Simulation summary

compound	symmetry	method	remark	result	experimental value
CrMn2Co	Fm-3m	r2SCAN	-	logarithmic derivative of the magnetic moment with respect to volume 0.85; hydrostatic bulk modulus 113 GPa	-
Sc3Si	P42/n	r2SCAN	-	logarithmic derivative of the magnetic moment with respect to volume 0.94; hydrostatic bulk modulus 78.1 GPa	-
Fe7Co	P2/m	r2SCAN	-	logarithmic derivative of the magnetic moment with respect to volume 0.54	-
MnPd6Zn5	Cmmm	r2SCAN	-	logarithmic derivative of the magnetic moment with respect to volume 0.21; hydrostatic bulk modulus 156 GPa	-
TiFeGe2	Pbam	r2SCAN	-	logarithmic derivative of the magnetic moment with respect to volume 1.57; hydrostatic bulk modulus 132 GPa	-
PtGaCrO6	P42nm	r2SCAN	-	logarithmic derivative of the magnetic moment with respect to volume 1.68; hydrostatic bulk modulus 240 GPa	-
Ca2CoPt4Ge3	P-4m2	r2SCAN	-	logarithmic derivative of the magnetic moment with respect to volume 0.49; hydrostatic bulk modulus 114 GPa	-
Co(OH)2	C2/m	r2SCAN+U+rVV10	-	logarithmic derivative of the magnetic moment with respect to volume 0.01; hydrostatic bulk modulus 61.8 GPa	Co(OH)2 (P-3m1): bulk modulus 73.3 GPa
Ca3NbO6	R-3	r2SCAN	-	logarithmic derivative of the magnetic moment with respect to volume 0.19; hydrostatic bulk modulus 109 GPa	-
Bi12NiO20	C2	r2SCAN+U	-	logarithmic derivative of the magnetic moment with respect to volume 0.06; hydrostatic bulk modulus 49.3 GPa	-
MoMn8Ru3	P3m1	r2SCAN	-	logarithmic derivative of the magnetic moment with respect to volume 1.96; hydrostatic bulk modulus 135 GPa	-
FeCu5Al2	P4/mmm	r2SCAN	-	logarithmic derivative of the magnetic moment with respect to volume 0.82; hydrostatic bulk modulus 148 GPa	-
Tb2Tl	Pmmn	r2SCAN	4f moments left out	logarithmic derivative of the magnetic moment with respect to volume 0.17; hydrostatic bulk modulus 57.4 GPa	-
Ti2In	I4/mmm	r2SCAN	-	logarithmic derivative of the magnetic moment with respect to volume 2.43; hydrostatic bulk modulus 104 GPa	-
Nb3Fe7CoAl	P3m1	r2SCAN	-	logarithmic derivative of the magnetic moment with respect to volume 1.21; hydrostatic bulk modulus 171 GPa	-
Y3CrAl3Ge2	P-62m	r2SCAN	-	logarithmic derivative of the magnetic moment with respect to volume 0.83; hydrostatic bulk modulus 86.3 GPa	-
RhPtCu2	C2/m	r2SCAN	-	logarithmic derivative of the magnetic moment with respect to volume 17.1; hydrostatic bulk modulus 214 GPa	-
NiRhAu2	P4mm	r2SCAN	-	logarithmic derivative of the magnetic moment with respect to volume 1.00; hydrostatic bulk modulus 176 GPa	-
Ti10Ga6C	P-31m	r2SCAN	-	logarithmic derivative of the magnetic moment with respect to volume 1.89; hydrostatic bulk modulus 130 GPa	-
ZrTi2Sb3	Pmc21	r2SCAN	-	logarithmic derivative of the magnetic moment with respect to volume 1.15; hydrostatic bulk modulus 87.1 GPa	-
Co2MnAl	Fm-3m	r2SCAN	-	logarithmic derivative of the magnetic moment with respect to volume 0.68; hydrostatic bulk modulus 195 GPa	-
CaLa2Al	P4/mmm	r2SCAN	-	logarithmic derivative of the magnetic moment with respect to volume 1.19; hydrostatic bulk modulus 27.2 GPa	-
ScNi9Al2	P4/mmm	r2SCAN	-	logarithmic derivative of the magnetic moment with respect to volume 1.15; hydrostatic bulk modulus 187 GPa	-
ScTi4Se8	C2	r2SCAN	-	logarithmic derivative of the magnetic moment with respect to volume 1.50; hydrostatic bulk modulus 52.2 GPa	-
MnAu4	I4/m	r2SCAN	-	logarithmic derivative of the magnetic moment with respect to volume 0.25; hydrostatic bulk modulus 141 GPa	-
Mn5SiB2	I4/mcm	r2SCAN	-	logarithmic derivative of the magnetic moment with respect to volume 1.67; hydrostatic bulk modulus 164 GPa	-
Sc5Te2	Cmcm	r2SCAN	-	logarithmic derivative of the magnetic moment with respect to volume 2.68; hydrostatic bulk modulus 69.3 GPa	-
Hf2AuAl3	R-3m	r2SCAN	-	logarithmic derivative of the magnetic moment with respect to volume 0.99; hydrostatic bulk modulus 141 GPa	-
Rh5Pt3	P4/mmm	r2SCAN	-	logarithmic derivative of the magnetic moment with respect to volume 14.0; hydrostatic bulk modulus 269 GPa	-
PbFe(BO3)2	R-3	r2SCAN+U	-	logarithmic derivative of the magnetic moment with respect to volume -0.01; hydrostatic bulk modulus 129 GPa	-
ScMnFe4	F-43m	r2SCAN	-	logarithmic derivative of the magnetic moment with respect to volume 0.76; hydrostatic bulk modulus 111 GPa	-
CaFeRhC2	I-4m2	r2SCAN	-	logarithmic derivative of the magnetic moment with respect to volume 3.07; hydrostatic bulk modulus 104 GPa	-